ordered BaZr$_{0.5}$Ti$_{0.5}$O$_3$ (P4/mmm) by r²SCAN => unit cell volume (10 atoms) 138.1 Å³
NaTaAs$_2$ (sodium tantalum arsenide) (I-42d) by HSEsol => unit cell volume (Z = 4) 458.2 Å³
intermetallic Nb$_8$Co$_3$Cu (C222) by PBEsol => unit cell volume (24 atoms) 365.0 Å³
LuOCl (P4/nmm) by HSE06 => unit cell volume 112.3 Å³, number of atoms in the cell 6
Ba$_{16}$ZnSc$_7$Mo$_8$O$_{48}$ (Fmmm) by r²SCAN+U => unit cell volume 4394 Å³, number of formula units Z 4
Cu2 Hg1 Sn1 Te4 (Ama2) by BLYP => unit cell volume 1063 Å³, number of atoms in the cell 32
CsSr$_2$F$_5$ (cesium strontium fluoride) (I4/mmm) by PBEsol => unit cell volume 317.1 Å³, number of atoms in the cell 16, volume per atom 19.82 Å³
Al2O3 (R-3) by PBEsol => unit cell volume (hexagonal axes) 269.9 Å³, number of formula units Z 6